Calculated properties

Formula	Symmetry	Functional	Result
triclinic MgS2O7	P-1	r2SCAN	conventional cell volume 266.2 Å³; number of atoms in the cell 20
monoclinic CaNa2SiO4	P2_1/m	r2SCAN	unit cell volume 198.7 Å³; number of atoms in the cell 16